Simulation summary

Within r²SCAN, Sr3Pt2Al9 (space group Immm, No. 71) is found to have an energy above the convex hull of 122 meV/atom, a cohesive energy per atom of 4.04 eV per atom, a density of states at the Fermi energy of 0.39 per eV per atom, an unrenormalized Sommerfeld coefficient γ_0 of 13.0 mJ/(mol K²), a theoretical density of 5.03 g/cc and a SOC-corrected formation energy of -0.525 eV per atom.
FeCoSn4 (space group I422) was studied in PBEsol+DMFT, where its linear specific heat coefficient γ equals 53.304 mJ/(mol K²).
Within r²SCAN, Ni2Pd4Cu3 (space group C2/m, No. 12) is found to have an energy above the convex hull of 79 meV/atom, a cohesive energy per atom of 4.16 eV per atom, a density of states at the Fermi energy of 0.60 per eV per atom, an unrenormalized Sommerfeld coefficient γ_0 of 12.69 mJ/(mol K²) and a theoretical density of 10.39 g/cc.
Au3NbTe4 (space group P-43m, No. 215) was studied in r²SCAN+rVV10, where its phonon entropy S_ph(50 K) equals 78.4 J/(mol K), its phonon entropy S_ph(100 K) equals 167.2 J/(mol K), its phonon entropy S_ph(200 K) equals 288.0 J/(mol K), its phonon entropy S_ph(298 K) equals 364.0 J/(mol K), its phonon entropy S_ph(600 K) equals 500.8 J/(mol K) and its phonon entropy S_ph(1000 K) equals 602.4 J/(mol K).
Within r²SCAN+rVV10, MnFeTe4 (space group C2/m) is found to have an energy above the convex hull of 50 meV/atom, a cohesive energy per atom of 3.27 eV per atom, a density of states at the Fermi energy of 0.47 per eV per atom, an unrenormalized Sommerfeld coefficient γ_0 of 6.60 mJ/(mol K²), a theoretical density of 6.74 g/cc and a SOC-corrected formation energy of -0.210 eV per atom.
Ni2Cu8Au (space group C2/m) was studied in r²SCAN, where its energy above the convex hull equals 32 meV/atom, its cohesive energy per atom equals 3.97 eV per atom, its density of states at the Fermi energy equals 0.42 per eV per atom, its unrenormalized Sommerfeld coefficient γ_0 equals 11.0 mJ/(mol K²), its theoretical density equals 10.51 g/cc and its SOC-corrected formation energy equals 0.013 eV per atom.
Within r²SCAN, Ba2Au3Zn4Bi (space group P-4m2, No. 115) is found to have an energy above the convex hull of 99 meV/atom, a cohesive energy per atom of 2.75 eV per atom, a density of states at the Fermi energy of 0.39 per eV per atom, an unrenormalized Sommerfeld coefficient γ_0 of 9.3 mJ/(mol K²), a theoretical density of 9.31 g/cc and a SOC-corrected formation energy of -0.505 eV per atom.
TiTaMo4 (space group F-43m, No. 216) was studied in PBEsol+DMFT, where its linear specific heat coefficient γ equals 10.350 mJ/(mol K²).
a-SiCaOx (Si:Ca = 61:39) was studied in r²SCAN+rVV10 (remark: a learned potential made the glass), where its vibrational entropy S_vib at 300 K equals 2.00 k_B per atom and its zero-point vibrational energy equals 89.5 meV/atom.
Within r²SCAN, harmonic, Ca2PdGe3 (space group P6/mmm, No. 191) is found to have a band-edge frequency ratio f_upper/f_lower of the first phononic bandgap calculated with r2SCAN (1 if no gap exists) of 1, a zero-point energy (ZPE) calculated with r2SCAN of 27.7 meV/atom and a vibrational contribution to the entropy at 298 K using the r²SCAN functional of 216.6 J/(mol K).
Within r²SCAN, Ru2ZrSi (space group Fm-3m, No. 225) is found to have a phonon entropy S_ph(50 K) of 4.8 J/(mol K), a phonon entropy S_ph(100 K) of 25.6 J/(mol K), a phonon entropy S_ph(200 K) of 72.4 J/(mol K), a phonon entropy S_ph(298 K) of 106.8 J/(mol K), a phonon entropy S_ph(600 K) of 173.2 J/(mol K) and a phonon entropy S_ph(1000 K) of 223.6 J/(mol K).
Within PBEsol+DMFT, Ta2TiIr (space group Fm-3m, No. 225) is found to have a linear specific heat coefficient γ of 6.728 mJ/(mol K²).
Within r²SCAN, Ba3Zn2In2Sn4 (space group P-3m1, No. 164) is found to have an energy above the convex hull of 53 meV/atom, a cohesive energy per atom of 2.99 eV per atom, a density of states at the Fermi energy of 0.10 per eV per atom, an unrenormalized Sommerfeld coefficient γ_0 of 2.5 mJ/(mol K²), a theoretical density of 5.79 g/cc and a SOC-corrected formation energy of -0.545 eV per atom.
Within r²SCAN, Sc3MnRu4 (space group P4/mmm, No. 123) is found to have an energy above the convex hull of 28 meV/atom, a cohesive energy per atom of 5.49 eV per atom, a density of states at the Fermi energy of 0.59 per eV per atom, an unrenormalized Sommerfeld coefficient γ_0 of 11.04 mJ/(mol K²) and a theoretical density of 7.93 g/cc.
Within r²SCAN, Ag2ScF6 (space group Pnnm, No. 58) is found to have an energy above the convex hull of 69 meV/atom, a cohesive energy per atom of 4.20 eV per atom, a density of states at the Fermi energy of 0.10 per eV per atom, an unrenormalized Sommerfeld coefficient γ_0 of 2.16 mJ/(mol K²) and a theoretical density of 4.27 g/cc.
Sr2FeZrO6 (space group P4/mmm, No. 123) was studied in r²SCAN+U, where its energy above the convex hull equals 52 meV/atom, its density of states at the Fermi energy equals 0.06 per eV per atom, its unrenormalized Sommerfeld coefficient γ_0 equals 1.5 mJ/(mol K²) and its theoretical density equals 5.37 g/cc.